Computed values

Crystal	Symmetry	Method	Néel temperature [K]	MFA critical temperature T_c [K]	Bandwidth of spin-wave excitations [meV]	Highest magnon speed [km s⁻¹]
Al3AuCo2Zr3	P-62m	r2SCAN meta-GGA	461	662	363	100